## CaNi2P2 (I4/mmm)
GGA-PBE results
density of states within about 0.2 eV of the Fermi energy: 0.449 states/eV per atom

## orthorhombic MoWO4 (Cmmm, no. 65)
GGA-PBE results
density of states within about 0.2 eV of the Fermi energy: 0.315 states/eV per atom

## tetragonal GaInAg2 (P4/mmm, no. 123), on the lattice of Ag2InSn
r2SCAN+rVV10+SOC results
density of states within about 0.2 eV of the Fermi energy: 0.341 states/eV per atom
average band velocity magnitude at EF: 11.71 10⁵ m/s

## TiC2 (P6/mmm), on the lattice of TiB2
WC results
density of states within about 0.2 eV of the Fermi energy: 0.404 states/eV per atom
average band velocity magnitude at EF: 6.561 10⁵ m/s

## trigonal Sn2AgPd (P-3m1, no. 164), on the lattice of PdNiSn2
optB86b-vdW results
density of states within about 0.2 eV of the Fermi energy: 0.301 states/eV per atom
average band velocity magnitude at EF: 10.99 10⁵ m/s

## Pt2Cu (P-3m1)
GGA-PBEsol results
density of states within about 0.2 eV of the Fermi energy: 0.986 states/eV per atom
average band velocity magnitude at EF: 4.601 10⁵ m/s
direction-averaged Drude plasma frequency: 7.519 eV
unscreened plasma energy in the basal plane: 8.036 eV
c-axis Drude plasma frequency: 6.359 eV
product of resistivity and electron mean free path, averaged over directions: 5.500 10⁻¹⁶ Ω m²

## cubic Cu (copper) (Fm-3m, no. 225), (110) facet, 19.3 Å film
PBE+D3 results
density of states within about 0.2 eV of the Fermi energy: 0.318 states/eV per atom

## orthorhombic Pt2Mo (Immm, no. 71)
GGA-PBEsol results
density of states within about 0.2 eV of the Fermi energy: 0.595 states/eV per atom
average band velocity magnitude at EF: 5.475 10⁵ m/s
Hill shear modulus: 156.4 GPa
aggregate Young's modulus Y (VRH): 401.2 GPa
Poisson's ratio (Voigt–Reuss–Hill average): 0.283
longitudinal sound velocity vl (polycrystalline): 5.340 km s⁻¹